Simulation summary

monoclinic CaHAsO4 (P2/c) was studied in r²SCAN, where its ΔE_hull equals 36 meV per atom, its cohesive energy of the solid equals 4.64 eV/atom and its ρ equals 3.61 g/cm^3. In the lab, CaHAsO4 (weilite, P-1) shows a density of 3.541 g/cm³ (single crystal, X-ray density). orthorhombic BiO2 (bismuth dioxide) (Pmc21) was studied in r²SCAN, where its ΔE_hull equals 136 meV per atom, its cohesive energy of the solid equals 3.62 eV/atom, its ρ equals 7.60 g/cm^3 and its heat of formation with spin-orbit effects included equals -0.809 eV/atom. Within r²SCAN+rVV10, orthorhombic AuTbSrTe3 (Cmcm) (remark: 4f levels left out) is found to have a ΔE_hull of 10 meV per atom, a ρ of 7.59 g/cm^3 and a heat of formation with spin-orbit effects included of -1.373 eV/atom. tetragonal TiCr2O4 (I41/amd) was studied in r²SCAN+U, where its ΔE_hull equals 113 meV per atom and its ρ equals 4.16 g/cm^3. trigonal PuScRbCl6 (P-31c) was studied in r²SCAN+U, where its ΔE_hull equals 24 meV per atom and its ρ equals 3.24 g/cm^3. tetragonal AlInSrTe4 (P4/nbm) was studied in r²SCAN+rVV10, where its ΔE_hull equals 0.0 meV per atom, its cohesive energy of the solid equals 3.57 eV/atom, its ρ equals 5.04 g/cm^3 and its heat of formation with spin-orbit effects included equals -0.943 eV/atom. Within r²SCAN+rVV10, monoclinic RhBr3 (rhodium(III) bromide) (C2/m) is found to have a ΔE_hull of 0.0 meV per atom, a cohesive energy of the solid of 3.13 eV/atom and a ρ of 5.50 g/cm^3. When it is measured, the density is 5.56 g/cm³ (monoclinic). Within r²SCAN+rVV10, rhombohedral BiLiP2Se6 (R-3) is found to have a ΔE_hull of 0.0 meV per atom, a cohesive energy of the solid of 3.20 eV/atom, a ρ of 4.93 g/cm^3 and a heat of formation with spin-orbit effects included of -0.427 eV/atom.